Simulation summary

| Compound | System | Method | Interstitial carbon binding energy [eV] | Relaxation volume Ω_rel of an interstitial carbon atom [Å³] | Change in the cell's net magnetic moment due to a single carbon interstitial [μB] |
|---|---|---|---|---|---|
| G-phase Zr₆Pd₁₆Si₇ | carbon interstitial (Cᵢ) | r²SCAN | -1.72 | 7.4 | 0.00 |